r2SCAN+rVV10 gives Cl7 Cs1 Cu2 K2 (I4/mmm, No. 139) a total magnetic moment per formula unit of 0.00 μB.
r2SCAN+rVV10 gives Li1 Np1 Rb1 Te3 (Cmcm, No. 63) a total magnetic moment per formula unit of 0.00 μB.
PBEsol predicts that Co1 Fe3 Pd2 (P3m1, No. 156) (remark: doubtful; another spin order may be lower) has a total magnetic moment per formula unit of 10.37 μB.
r²SCAN predicts that Be2 C3 Mg1 N6 (P$\bar{3}$c1, No. 165) has a total magnetic moment per formula unit of 0.00 μB.